Computed values

## cubic Ni2Pt6B [Fm-3m]
DFT (r2SCAN) results
calculated band gap with SOC: 0.00 eV

## orthorhombic TiV6W5 [Immm]
DFT (r2SCAN) results
calculated band gap with SOC: 0.00 eV

## monoclinic Y4GaI5 [C2/m]
r2SCAN+rVV10 results
calculated band gap with SOC: 0.00 eV

## tetragonal Co2RhPt [P4/mmm]
DFT (r2SCAN) results
calculated band gap with SOC: 0.00 eV

## orthorhombic Ac4CoCl5 [Immm]
r2SCAN+rVV10 results
calculated band gap with SOC: 0.00 eV

## ZrTe [P-6m2]
DFT (r2SCAN) results
calculated band gap with SOC: 0.00 eV

## Ni3AuBi8 [R-3]
DFT (r2SCAN) results
calculated band gap with SOC: 0.00 eV

## Ca2GaSnN [P21/m]
hybrid DFT (HSE06) results
calculated band gap with SOC: 0.00 eV

## monoclinic V6W2Al [C2/m]
DFT (r2SCAN) results
calculated band gap with SOC: 0.00 eV

## tetragonal YNiIrGe2 [P4/nmm]
DFT (r2SCAN) results
calculated band gap with SOC: 0.00 eV

## Sc4Pt2Zn5 [P2/m]
DFT (r2SCAN) results
calculated band gap with SOC: 0.00 eV

## tetragonal ordered HgTe0.5S0.5 [P-4m2]
hybrid DFT (HSE06) results
calculated band gap with SOC: 0.00 eV

## rhombohedral Y8AuAs3Te4 [R-3m]
r2SCAN+rVV10 results
calculated band gap with SOC: 0.00 eV

## ZnGaRhO4 [Fd-3m], randomly mixed alloy
hybrid DFT (HSE06) results
calculated band gap with SOC: 3.44 eV

## orthorhombic YHfZn4 [Pmmm]
DFT (r2SCAN) results
calculated band gap with SOC: 0.00 eV

## Cu3SbSe4 [Pmn21]
hybrid DFT (HSE06) results
calculated band gap with SOC: 0.00 eV
expt.: Cu3SbSe4 (stannite type, I-42m): band gap 0.3 eV (298 K)

## ZrPoS [P3m1]
hybrid DFT (HSE06) results
calculated band gap with SOC: 0.00 eV

## monoclinic Ba6PdAu2 [P21/c]
DFT (r2SCAN) results
calculated band gap with SOC: 0.00 eV

## Nb2VAu [P4/mmm]
DFT (r2SCAN) results
calculated band gap with SOC: 0.00 eV

## Pb0.745Sr0.255S [Fm-3m], randomly mixed alloy
hybrid DFT (HSE06) results
calculated band gap with SOC: 1.32 eV
calculated E_g bowing factor: 3.89 eV

## monoclinic Mg3Ir2Al7 [C2/c]
DFT (r2SCAN) results
calculated band gap with SOC: 0.00 eV

## monoclinic Ba3Pt2Sb4 [C2/m]
r2SCAN+rVV10 results
calculated band gap with SOC: 0.00 eV

## orthorhombic La2PdSn3 [Pmm2]
DFT (r2SCAN) results
calculated band gap with SOC: 0.00 eV

## tetragonal TaCr3Pt12 [P4/mmm]
DFT (r2SCAN) results
calculated band gap with SOC: 0.00 eV